Calculations on Ge vacancy (V_Ge) diffusion in rutile GeO2 (charge state -4) with DFT (r2SCAN) (remark: not checked against measurements) yield a 2NN hop barrier (d = 3.43 Å) of 3.07 eV.
Calculations on C14H6AgN7O3 [Cm] with r2SCAN+rVV10 yield an energy offset between the first and second valence bands of 0.37 eV.
With DFT (r2SCAN), we obtain for SrNb8O14 [Pbam] a lattice vibrational free energy at 50 K of 65 meV atom⁻¹, a lattice vibrational free energy at 100 K of 64 meV atom⁻¹, a lattice vibrational free energy at 200 K of 56 meV atom⁻¹, a lattice vibrational free energy at 298 K of 40 meV atom⁻¹, a lattice vibrational free energy at 600 K of -44 meV atom⁻¹ and a lattice vibrational free energy at 1000 K of -212 meV atom⁻¹.
With r2SCAN+rVV10, we obtain for AgBiP2S6 [P-1] a lattice vibrational free energy at 50 K of 43 meV atom⁻¹, a lattice vibrational free energy at 100 K of 39 meV atom⁻¹, a lattice vibrational free energy at 200 K of 21 meV atom⁻¹, a lattice vibrational free energy at 298 K of -7 meV atom⁻¹, a lattice vibrational free energy at 600 K of -131 meV atom⁻¹ and a lattice vibrational free energy at 1000 K of -354 meV atom⁻¹.